First-principles data

When the manganese tin carbide Mn3SnC (No. 221) is calculated with r²SCAN, the isochoric molar heat capacity at 50 K is 26.5 J/(mol K), the isochoric molar heat capacity at 100 K is 65.0 J/(mol K), the isochoric molar heat capacity at 200 K is 96.0 J/(mol K), the isochoric molar heat capacity at 298 K is 108.5 J/(mol K), the isochoric molar heat capacity at 600 K is 120.0 J/(mol K) and the isochoric molar heat capacity at 1000 K is 123.0 J/(mol K).
When ScVCoB6 (Pbam) is calculated with r²SCAN, harmonic, at constant volume, the harmonic heat capacity CV at 298 K (r2SCAN) is 137.7 J/(mol K).
We ran r²SCAN on the titanium tantalum carbide Ti3TaC4 (No. 65) and found that its isochoric molar heat capacity at 50 K is 10.4 J/(mol K), its isochoric molar heat capacity at 100 K is 41.6 J/(mol K), its isochoric molar heat capacity at 200 K is 100.8 J/(mol K), its isochoric molar heat capacity at 298 K is 139.2 J/(mol K), its isochoric molar heat capacity at 600 K is 180.0 J/(mol K) and its isochoric molar heat capacity at 1000 K is 192.0 J/(mol K).
When BaIr2O5 (Imma) is calculated with PET-OMat, harmonic, on a structure that the potential relaxed and DFT didn't, the upper-to-lower edge frequency ratio of the lowest phonon band gap (machine-learning potential, 1 if no gap) is 1.09, the zero-point energy from a machine-learned potential is 58.4 meV atom⁻¹ and the harmonic lattice entropy at 298 K from ML force field phonons is 192.8 J/(mol K).
We ran PBEsol+DMFT on the (100) surface plane of titanium nickel arsenide Ti2NiAs (No. 11) (9.3 Å film) and found that its γ is 11.352 mJ/(mol K²).
When intermetallic SrPtGa (No. 198) is calculated with r²SCAN, the hull distance is 0.0 meV atom⁻¹, the atomization energy per atom is 4.36 eV per atom, the density of states at the Fermi level is 0.42 per eV per atom, the γ_bare is 2.97 mJ/(mol K²), the density is 7.77 g/cc and the ΔEf with SOC is -0.894 eV per atom.
When otavite (CdCO3) (at 6 GPa) is calculated with r²SCAN, the frequency of the lowest Γ-point optical mode (negative values denote imaginary frequencies) is 58.37 cm^-1, the linear CTE α_avg (300 K) is 4.733 ×10⁻⁶ K⁻¹, the mode-averaged Grüneisen parameter at T = 300 K is 0.728, the molar heat capacity at constant pressure and 300 K is 79.25 J/(mol K) and the third-law entropy at 298.15 K is 92.90 J/(mol K). When CdCO3 (R-3c) at ambient pressure is measured, the heat capacity is 82.4 J/(mol K) (298 K) and the standard entropy is 25.2 cal/(mol K) (298 K). When CdCO3 (otavite, R-3c) at ambient pressure is measured, the linear thermal expansion coefficient is -5.6 10⁻⁶/K (along a, 293 to 593 K).
We ran r²SCAN on BiCu2O4 (I41/a) and found that its S_vib(50 K) is 14.0 J/(mol K), its S_vib(100 K) is 44.8 J/(mol K), its S_vib(200 K) is 107.1 J/(mol K), its S_vib(298 K) is 158.2 J/(mol K), its S_vib(600 K) is 266.7 J/(mol K) and its S_vib(1000 K) is 352.8 J/(mol K).
We ran PBEsol+DMFT on CaRhSn2 (P21/m) and found that its γ is 3.796 mJ/(mol K²).
We ran r²SCAN+DMFT at 600 K with a fixed double counting on the vanadium nitride V3N2 (No. 31) (double counting: fixed, bands: r2scan, kelvin: 600) and found that its magnetic-ion contribution to the states at the poorer edge of the DMFT gap (0 if there is no gap or a wide band sets it) is 0.00 % and its electronic heat capacity coefficient by DMFT is 10.55 mJ/(mol K²).
When corundum-type Mg4Ta2O9 (P-3c1) (element: Mg) is calculated with r²SCAN, harmonic, the upper-to-lower edge frequency ratio of the lowest phonon band gap (r2SCAN, 1 if no gap) is 1.22, the ZPVE (r²SCAN) is 72.7 meV atom⁻¹, the vibrational entropy S_vib at 298 K (r2SCAN) is 246 J/(mol K), the centroid of the Mg-projected phonon DOS calculated with r2SCAN is 322 cm^-1, the average force constant of the Mg atoms from the r2SCAN meta-GGA is 163 N/m and the r2SCAN rms vibrational amplitude of Mg per Cartesian direction at 0 K is 0.0495 Å.
When RuYPO (No. 129) (+0.5% biaxial strain in the (001) plane) is calculated with PBEsol+DMFT, the γ is 4.032 mJ/(mol K²).
We ran r²SCAN on the strontium nickel tin antimonide Sr2Ni4Sn3Sb (No. 115) and found that its hull distance is 100 meV atom⁻¹, its atomization energy per atom is 3.88 eV per atom, its density of states at the Fermi level is 0.56 per eV per atom, its γ_bare is 13.1 mJ/(mol K²), its density is 7.10 g/cc and its ΔEf with SOC is -0.428 eV per atom.
When intermetallic Ti5Co3 (No. 123) is calculated with r²SCAN, the hull distance is 10 meV atom⁻¹, the atomization energy per atom is 5.00 eV per atom, the density of states at the Fermi level is 0.65 per eV per atom, the γ_bare is 12.16 mJ/(mol K²) and the density is 6.09 g/cc.
When the barium bismuth oxide Ba5Bi2O10 (No. 9) is calculated with r²SCAN, the isochoric molar heat capacity at 50 K is 117 J/(mol K), the isochoric molar heat capacity at 100 K is 216 J/(mol K), the isochoric molar heat capacity at 200 K is 320 J/(mol K), the isochoric molar heat capacity at 298 K is 366 J/(mol K), the isochoric molar heat capacity at 600 K is 406 J/(mol K) and the isochoric molar heat capacity at 1000 K is 418 J/(mol K).
We ran r²SCAN on intermetallic HfCu4Au (No. 216) and found that its hull distance is 0.0 meV atom⁻¹, its atomization energy per atom is 4.51 eV per atom, its density of states at the Fermi level is 0.57 per eV per atom, its γ_bare is 8.04 mJ/(mol K²), its density is 12.79 g/cc and its ΔEf with SOC is -0.292 eV per atom.
When Gd2NbO5 (C2/m) is calculated with PET-OMat, harmonic, on a structure that the potential relaxed and DFT didn't, the upper-to-lower edge frequency ratio of the lowest phonon band gap (machine-learning potential, 1 if no gap) is 1.03, the zero-point energy from a machine-learned potential is 56.7 meV atom⁻¹ and the harmonic lattice entropy at 298 K from ML force field phonons is 177.6 J/(mol K).
When intermetallic WIr2Co (No. 123) is calculated with PBEsol+DMFT, the γ is 9.576 mJ/(mol K²).
We ran r²SCAN on Mg2Ir5ZnB2 (P4/mbm) and found that its S_vib(50 K) is 27 J/(mol K), its S_vib(100 K) is 91 J/(mol K), its S_vib(200 K) is 203 J/(mol K), its S_vib(298 K) is 285 J/(mol K), its S_vib(600 K) is 446 J/(mol K) and its S_vib(1000 K) is 570 J/(mol K).
When intermetallic Co2Al9 (No. 14) is calculated with r²SCAN, the S_vib(50 K) is 9 J/(mol K), the S_vib(100 K) is 54 J/(mol K), the S_vib(200 K) is 165 J/(mol K), the S_vib(298 K) is 255 J/(mol K), the S_vib(600 K) is 433 J/(mol K) and the S_vib(1000 K) is 571 J/(mol K).
When HfGeS (I4/mmm) is calculated with r²SCAN, the hull distance is 80 meV atom⁻¹, the atomization energy per atom is 5.50 eV per atom, the density of states at the Fermi level is 0.25 per eV per atom, the γ_bare is 1.77 mJ/(mol K²), the density is 9.00 g/cc and the ΔEf with SOC is -1.100 eV per atom. Experiment gives HfGeS (tetragonal, P4/nmm) a density of 9.09 g/cm³ (X-ray density).
We ran r²SCAN on B2 PtZr and found that its hull distance is 231 meV atom⁻¹, its atomization energy per atom is 6.66 eV per atom, its density of states at the Fermi level is 0.94 per eV per atom, its γ_bare is 4.46 mJ/(mol K²), its density is 12.74 g/cc and its ΔEf with SOC is -0.959 eV per atom. Experimentally, PtZr (Cmcm) has a formation enthalpy of -190 kJ/mol.
We ran PBEsol+DMFT on the chromium osmium sulfide Cr3OsS4 (No. 2) and found that its γ is 12.416 mJ/(mol K²).
We ran r²SCAN+rVV10 on C4H14Cl4HgN2 (No. 14) and found that its isochoric molar heat capacity at 50 K is 92 J/(mol K), its isochoric molar heat capacity at 100 K is 162 J/(mol K), its isochoric molar heat capacity at 200 K is 220 J/(mol K), its isochoric molar heat capacity at 298 K is 260 J/(mol K), its isochoric molar heat capacity at 600 K is 378 J/(mol K) and its isochoric molar heat capacity at 1000 K is 470 J/(mol K).